Calculated properties

r2SCAN+rVV10 predicts that FrNbTe3 (P6_3mc) has an Im ε_inter at ħω = 0.5 eV of 5.7, an Im ε_inter at ħω = 0.75 eV of 7.0, an Im ε_inter at ħω = 1 eV of 15, an Im ε_inter at ħω = 1.25 eV of 20, an Im ε_inter at ħω = 1.5 eV of 11 and an Im ε_inter at ħω = 2 eV of 6.2.
r²SCAN gives La8ZnAl2 (Immm) an Im ε_inter at ħω = 0.5 eV of 96, an Im ε_inter at ħω = 0.75 eV of 65, an Im ε_inter at ħω = 1 eV of 52, an Im ε_inter at ħω = 1.25 eV of 44, an Im ε_inter at ħω = 1.5 eV of 40 and an Im ε_inter at ħω = 2 eV of 23.
r²SCAN gives Ca2Al3Sn (R-3m) an Im ε_inter at ħω = 3 eV of 16 and an Im ε_inter at ħω = 5 eV of 5.6.
r²SCAN predicts that Th5Pb4 (P63/mcm) has an Im ε_inter at ħω = 0.5 eV of 47, an Im ε_inter at ħω = 0.75 eV of 47, an Im ε_inter at ħω = 1 eV of 32, an Im ε_inter at ħω = 1.25 eV of 31, an Im ε_inter at ħω = 1.5 eV of 29 and an Im ε_inter at ħω = 2 eV of 23.
r2SCAN+rVV10 predicts that In3Se (Cmmm) has an Im ε_inter at ħω = 3 eV of 18 and an Im ε_inter at ħω = 5 eV of 4.4.
r²SCAN predicts that Sr2MgPd3Al4 (P-4m2) has an Im ε_inter at ħω = 0.5 eV of 76, an Im ε_inter at ħω = 0.75 eV of 42, an Im ε_inter at ħω = 1 eV of 36, an Im ε_inter at ħω = 1.25 eV of 22, an Im ε_inter at ħω = 1.5 eV of 16 and an Im ε_inter at ħω = 2 eV of 7.6.
r²SCAN gives MnNiRuSn (F-43m) an Im ε_inter at ħω = 3 eV of 12 and an Im ε_inter at ħω = 5 eV of 7.5.
r²SCAN predicts that Y2Au3Al6 (P-62m) has an Im ε_inter at ħω = 3 eV of 18 and an Im ε_inter at ħω = 5 eV of 6.8.